Simulation summary

formula  space group  system  method  result
Al4SnSiSe2  I-4  -  PBEsol  formation energy -0.22 eV per atom
As1 Ca3 N1  Pnma, #62  O_As center  r2SCAN with HSE06 band edges  transition level above valence band (+1/0) 1.12 eV; transition level below conduction band (+1/0) 0.58 eV; transition level above valence band (0/-1) 1.51 eV; transition level below conduction band (0/-1) 0.20 eV
F13 K1 Sb4  I-4, #82  (100) surface, top layer F, then Sb, F, F, F, F and F, from the bulk band edges  r2SCAN  surface ionization energy 7.72 eV
R3m InSe(0001)/Fm-3m PbS(100) junction, coincidence cell 2  -  -  r2SCAN+rVV10  work of separation 0.293 J/m²; shortest distance across 3.41 Å; interface dipole 0.116 eV